Calculated properties

r2SCAN with HSE06 band edges gives the potassium/H-terminated diamond(110) contact (remark: this method failed its lab check) an electron barrier of 3.40 eV and a hole barrier of 1.90 eV.

r2SCAN+rVV10 predicts that Rb₅As₂I₂ (Cmce) has a states at the Fermi level of 0.63 per eV per atom.

DFT (r2SCAN) gives kappa-phase Hf₉W₄Ni a mean Bader charge (Hf) of 0.93 e, a mean Bader charge (W) of -1.52 e and a mean Bader charge (Ni) of -2.32 e.

DFT (r2SCAN) predicts that Sr₂Ag₂Al (Immm) has a shear modulus of 20 GPa and a Young's modulus of 51 GPa.

r2SCAN+U predicts that Ca₂MnZrO₆ (P2₁/c) (calculated at 300 K) has a lattice thermal conductivity of 6.1 W/(m K), an isotopically pure lattice thermal conductivity of 6.2 W/(m K), a lattice thermal conductivity in 100 nm grains of 4.4 W/(m K), a lattice thermal diffusivity of 2.2 mm²/s, an isochoric heat capacity of 2.78 MJ/(m³ K) and a heat capacity weighted anharmonic linewidth percent of frequency of 1.8.

DFT (r2SCAN) predicts that a-Ni–W–B (50 at.% Ni, 38 at.% W and 12 at.% B) (remark: a learned potential made the glass) has a harmonic heat capacity (100 K) of 0.136 J/(g K), a harmonic heat capacity (150 K) of 0.177 J/(g K), a harmonic heat capacity (200 K) of 0.200 J/(g K), a harmonic heat capacity (250 K) of 0.213 J/(g K), a harmonic heat capacity (300 K) of 0.222 J/(g K) and a harmonic heat capacity (400 K) of 0.232 J/(g K).

hybrid DFT (HSE06) predicts that K₂UTiTe₄ (P2/m) has a calculated least direct gap of 0.83 eV.

SG4 gives NiB₄ (R3̄m) ((0001) plane strained biaxially by +2%) a volume of 7.4 Å³/atom.

r2SCAN+rVV10 predicts that cubic VFeSb(110) with a hexagonal technetium(0001) overlayer (remark: this method failed a lab check: work of separation) has a work of separation of 4.25 J/m².

hybrid DFT (HSE06) predicts that NiTi₃Sn₂(PO₄)₆ (R3) has an electronic permittivity of 3.46, a refractive index of 1.86, a birefringence of 0.033, a reflectance below the gap of 0.090 and an electronic polarisability of 50.2 Å³ per formula unit.

DFT (r2SCAN) gives a neutral In vacancy in LaIn2 (Imma) (In-rich) a unrelaxed formation energy of 1.91 eV and a change of net moment of -0.3 μB.

DFT (r2SCAN) predicts that Rb₂ThF₆ (P6̄2m) has a largest Pockels coefficient of 1.12 pm/V, a largest n3r of 3.79 pm/V and a largest n3r over the permittivity along the field of 0.64 pm/V.